Simulation summary

## Mo₃Pd₂N(100) surface (space group #213), terminated by half a plane of MoN, with Pd beneath
r2SCAN meta-GGA results
isotropic part of the surface stress tensor (positive for tension): 2.2 N/m

## Ca₂Pt₆B(100) surface (space group #225), terminated by half a plane of Ca₂Pt₂, with Pt₄B beneath
r2SCAN meta-GGA results
isotropic part of the surface stress tensor (positive for tension): 0.8 N/m

## TaRhGe(001) surface (space group #62), Rh-terminated, with Ge beneath
r2SCAN meta-GGA results
isotropic part of the surface stress tensor (positive for tension): 4.2 N/m

## Ti₃Ru₄Zn(011̄2) surface (space group #166), terminated by half a plane of Ti, with 2 Ru beneath
r2SCAN meta-GGA results
isotropic part of the surface stress tensor (positive for tension): 1.7 N/m

## CuSbF₆ (copper(I) hexafluoroantimonate) (space group #225), (110) face, terminated by 2 F, with CuSbF₂ beneath
r2SCAN meta-GGA results
isotropic part of the surface stress tensor (positive for tension): 0.6 N/m

## C10H12Br10S8 (space group P-1), (001) surface, ending in H over H and C
r²SCAN+rVV10 results
isotropic part of the surface stress tensor (positive for tension): 0.0 N/m

## Sr₃In₂O₆(001) surface (space group #139), O-terminated, with Sr beneath
r2SCAN meta-GGA results
isotropic part of the surface stress tensor (positive for tension): 0.6 N/m

## AgAlTe2 (space group I-42d), (110) surface, ending in Te over AgAl
r²SCAN+rVV10 results
isotropic part of the surface stress tensor (positive for tension): 0.7 N/m